DFT results

Formula & Space group & Method & Remark & Result \\
\hline
trigonal AgScPt$_{2}$Ga$_{2}$ & P$\bar{3}$m1 & r2SCAN-L & - & conventional cell volume (Z = 1) 100.3 Å³ \\
LaAg7O12 & Im-3 & DFT (r2SCAN) & - & cell volume V (Z = 2) 486.2 Å³ \\
rhombohedral V$_{2}$Mo$_{3}$ & R$\bar{3}$m & PET-OMat-S (machine-learned potential) & - & unit-cell volume (hexagonal axes) 221.8 Å³; number of formula units Z 3 \\
monoclinic GeO$_{2}$ & C2/m & DFT (r2SCAN) & - & unit cell volume (72 atoms) 1549 Å³ \\
tetragonal Na$_{2}$LiAsSe$_{4}$ & I$\bar{4}$ & DFT (PBEsol) & - & cell volume V (Z = 2) 399.8 Å³ \\
orthorhombic Y$_{2}$MnCrO$_{7}$ & Imma & r2SCAN+U & - & unit cell volume 489.7 Å³; number of formula units Z 4 \\
B2 FeRh & Pm-3m & optB88-vdW & - & volume of the conventional unit cell 27.00 Å³; number of atoms in the cell 2; volume per atom 13.50 Å³ \\
KAgTe & P63/mmc & HSEsol & - & cell volume (6 atoms) 186.1 Å³ \\
D022 NbAl$_{3}$ & I4/mmm & DFT (PBE) & - & volume of the conventional unit cell (8 atoms) 128.3 Å³; volume per atom 16.04 Å³ \\
trigonal LiCrAsBr & P3m1 & revPBE & - & volume of the unit cell (Z = 1) 81.99 Å³ \\
tetragonal Li$_{2}$AlSn & P4/mmm & DFT (r2SCAN) & - & cell volume 72.68 Å³; number of formula units Z 1 \\
tetragonal LaBi$_{2}$O$_{4}$Cl & P4/mmm & r2SCAN+rVV10 & - & unit cell volume (Z = 1) 140.4 Å³ \\
hexagonal NiIn$_{2}$TiO$_{6}$ & P$\bar{6}$m2 & PET-OMat-S (machine-learned potential) & - & unit cell volume (Z = 1) 122.9 Å³; volume per atom 12.29 Å³ \\
D024 HfPd$_{3}$ & - & MACE-MPA-0 (machine-learned potential) & - & unit-cell volume 258.8 Å³; number of atoms in the cell 16 \\
rhombohedral Sb$_{2}$Te$_{3}$ & R$\bar{3}$m & PBE+D3(BJ) & - & unit cell volume (hexagonal axes) 471.3 Å³; number of atoms in the cell 15; volume per atom 31.42 Å³ \\
tetragonal Ru$_{2}$Ni$_{2}$Cd$_{3}$B$_{2}$ & P4/mmm & DFT (PBE) & - & unit-cell volume 238.7 Å³; number of atoms in the cell 18 \\
GeAs2Te5 & Pnma & DFT (PBEsol) & - & unit cell volume 1171 Å³; number of formula units Z 4 \\
orthorhombic ZnAlSbTe & Pmn2$_{1}$ & DFT (r2SCAN) & - & volume of the conventional unit cell (Z = 2) 232.2 Å³ \\
trigonal SrZn$_{2}$Sb$_{2}$ & P$\bar{3}$m1 & DFT (PBEsol) & - & volume of the conventional unit cell 131.9 Å³; number of formula units Z 1 \\
BClBrI & P21/m & HSE06+D3 & - & cell volume V (Z = 2) 293.9 Å³ \\
GaAlSb2 & R3m & DFT (PBEsol) & - & volume of the conventional unit cell (hexagonal axes) 347.6 Å³; number of formula units Z 3; volume per atom 28.96 Å³ \\
orthorhombic Ta$_{8}$Cd$_{2}$C$_{4}$AsP & Imm2 & DFT (PBEsol) & doubtful: it relaxed to a cell whose proportions differ from the given one's by over 8% & volume of the conventional unit cell 463.7 Å³; number of formula units Z 2 \\
tetragonal Zr$_{5}$NbPt$_{2}$ & P$\bar{4}$m2 & PET-OMAD-S (machine-learned potential) & - & cell volume 151.7 Å³; number of atoms in the cell 8 \\
rhombohedral YTlTe$_{2}$ & R$\bar{3}$m & PET-MAD-S 1.6 (machine-learned potential) & - & unit-cell volume (hexagonal axes, Z = 3) 417.8 Å³ \\